First-principles data

Formula & Symmetry & System & Functional & Result \\
\hline
Sr$_{2}$Pd$_{6}$SnAs (strontium palladium tin arsenide) & R$\bar{3}$m & - & r²SCAN & theoretical E$_{g}$ (with SOC) 0.00 eV \\
Ir$_{3}$Bi$_{2}$S$_{2}$ (iridium bismuth sulfide) & C2/m & - & r²SCAN & theoretical E$_{g}$ (with SOC) 0.00 eV \\
Pd$_{3}$GaSb (palladium gallium antimonide) & P2$_{1}$/m & - & HSE & theoretical E$_{g}$ (with SOC) 0.00 eV \\
CuAlTe$_{1.792}$Se$_{0.208}$ & I$\bar{4}$2d & randomly substituted solid solution & HSE & theoretical E$_{g}$ (with SOC) 2.00 eV; theoretical bandgap bowing coefficient b 1.51 eV \\
Ba$_{3}$TaP$_{4}$ (barium tantalum phosphide) & Pnma & - & HSE & theoretical E$_{g}$ (with SOC) 0.00 eV \\
Sr$_{3}$Au$_{4}$Ga$_{2}$ intermetallic & C2/m & - & r²SCAN & theoretical E$_{g}$ (with SOC) 0.00 eV \\
ZnGe0.75Si0.25P2 & I-42d & random alloy & HSE & theoretical E$_{g}$ (with SOC) 1.91 eV; theoretical min. direct gap 2.02 eV; theoretical bandgap bowing coefficient b 0.09 eV \\
V$_{2}$CrNiIr$_{2}$Al$_{2}$ & P$\bar{4}$m2 & - & r²SCAN & theoretical E$_{g}$ (with SOC) 0.00 eV \\
In0.75Sc1.25O3 & Ia-3 & random alloy & HSE & theoretical E$_{g}$ (with SOC) 4.65 eV \\
NiPdTe$_{6}$ (nickel palladium telluride) & R$\bar{3}$ & - & HSE & theoretical E$_{g}$ (with SOC) 0.00 eV \\
TaPt$_{12}$Al$_{3}$ intermetallic & P4/mmm & - & r²SCAN & theoretical E$_{g}$ (with SOC) 0.00 eV \\
RbPb(CO$_{3}$)$_{2}$ & C2/c & - & r²SCAN & theoretical E$_{g}$ (with SOC) 0.00 eV \\